First-principles data

CrLi₄O₅ (C2/c, monoclinic) by r2SCAN+rVV10 -> unit cell volume 371.6 Å³, number of atoms in the cell 40, volume per atom 9.290 Å³
In₄Co₂Y₃ (P6̄, hexagonal) by HSE06 -> unit cell volume 192.4 Å³, number of atoms in the cell 9, volume per atom 21.38 Å³
ZnPd₂Y (Pmma, orthorhombic) by rMS-RPBEl -> unit cell volume (8 atoms) 151.7 Å³
Al₆PtCu₃Ru₂ (P4/mmm, tetragonal) by PET-OMat-S (machine-learned potential) -> unit cell volume 163.7 Å³, number of atoms in the cell 12
NaOH·H₂O (P2₁, monoclinic) by HSE06+D3 -> unit cell volume 99.48 Å³, number of formula units Z 2, volume per atom 8.290 Å³
dicalcium cuprate (Immm, orthorhombic) by HSE06+D3 -> unit cell volume (Z = 2) 144.0 Å³
Ta3VO6 (R-3) by PBE -> unit cell volume (hexagonal axes, 60 atoms) 780.0 Å³, volume per atom 13.00 Å³
rock-salt InN (Fm-3m) by PET-OMAD-S (machine-learned potential) -> unit cell volume (8 atoms) 100.6 Å³
HfZrPb₂O₆ (P4/mmm, tetragonal) by PBE -> unit cell volume (10 atoms) 145.1 Å³
InGa2Sc3N6 (Amm2) by r2SCAN -> unit cell volume (Z = 2) 309.2 Å³, volume per atom 12.88 Å³
GaScCa (P6₃/mmc, hexagonal) by HSE06 -> unit cell volume (Z = 2) 143.7 Å³
cobalt digermanide (P6̄2m, hexagonal) by r2SCAN+rVV10 -> unit cell volume 125.5 Å³, number of atoms in the cell 9
InCuLa₂ (Fm3̄m, cubic) by PBEsol -> unit cell volume 429.9 Å³, number of atoms in the cell 16
NiSeI (Pmmn) by r2SCAN+rVV10 -> unit cell volume 147.5 Å³, number of atoms in the cell 6
HgKTlTe (F4̄3m, cubic) by r2SCAN -> unit cell volume 543.3 Å³, number of atoms in the cell 16
Sn₂SeS₃ (R3̄m, rhombohedral) by HSE06 -> unit cell volume (hexagonal axes) 880.9 Å³, number of formula units Z 6